Calculated properties

With r²SCAN, we obtain for Zr2TiGa2 [Immm] an energy above hull of 68 meV/atom, a cohesive energy of 4.90 eV/atom, a states at Fermi level of 0.62 per eV per atom, an unenhanced Sommerfeld coefficient of 7.35 mJ/(mol K²) and a density of 6.44 g/cm³. Calculations on Li3ZnSc8Ni4 [I4/mmm] with PBEsol+DMFT yield an electronic heat capacity coefficient γ of 29.04 mJ/(mol K²). With PBEsol+DMFT, we obtain for V2Pt2Se5Te3 [P3m1] an electronic heat capacity coefficient γ of 83.89 mJ/(mol K²). Calculations on Nb4TaC5 [I4/m] with PBEsol+DMFT yield an electronic heat capacity coefficient γ of 8.74 mJ/(mol K²).